Simulation summary

rhombohedral CaHfAsP (R3m, rhombohedral) by r2SCAN meta-GGA → real relative permittivity (n² − k²) at 633 nm 4.8, imaginary part of the dielectric constant at a wavelength of 633 nm 17
tetragonal MgIrPd2B (P4/mmm, tetragonal) by r2SCAN meta-GGA → real relative permittivity (n² − k²) at 633 nm -0.72, imaginary part of the dielectric constant at a wavelength of 633 nm 28
cubic YCo4Ga (F-43m, cubic) by r2SCAN meta-GGA → real relative permittivity (n² − k²) at 633 nm 2.9, imaginary part of the dielectric constant at a wavelength of 633 nm 24
tetragonal HfZr2Ni2 (P4/mbm, tetragonal) by r2SCAN meta-GGA → real relative permittivity (n² − k²) at 633 nm -6.3, imaginary part of the dielectric constant at a wavelength of 633 nm 19
Ti2TaNb8 (C2/m) by r2SCAN meta-GGA → real relative permittivity (n² − k²) at 633 nm -5.7, imaginary part of the dielectric constant at a wavelength of 633 nm 15
monoclinic Y6Bi3SbTe2 (C2/m, monoclinic) by r2SCAN+rVV10 → real relative permittivity (n² − k²) at 633 nm 10, imaginary part of the dielectric constant at a wavelength of 633 nm 7.5
CoAl3 (P42/mnm) by r2SCAN meta-GGA → real relative permittivity (n² − k²) at 633 nm 9.1, imaginary part of the dielectric constant at a wavelength of 633 nm 17
hexagonal NbPtAl (P63/mmc, hexagonal) by r2SCAN meta-GGA → real relative permittivity (n² − k²) at 633 nm -6.3, imaginary part of the dielectric constant at a wavelength of 633 nm 25
LaNiPtGa2 (P4/nmm) by r2SCAN meta-GGA → real relative permittivity (n² − k²) at 633 nm -6.6, imaginary part of the dielectric constant at a wavelength of 633 nm 16
orthorhombic Dy6Ni2Sn (Immm, orthorhombic) by r2SCAN meta-GGA → real relative permittivity (n² − k²) at 633 nm -2.2, imaginary part of the dielectric constant at a wavelength of 633 nm 18
tetragonal ScCu2 (I4/mmm, tetragonal) by r2SCAN meta-GGA → real relative permittivity (n² − k²) at 633 nm 5.4, imaginary part of the dielectric constant at a wavelength of 633 nm 15
tetragonal HoPd2Si2 (I4/mmm, tetragonal) by r2SCAN meta-GGA → real relative permittivity (n² − k²) at 633 nm -5.6, imaginary part of the dielectric constant at a wavelength of 633 nm 12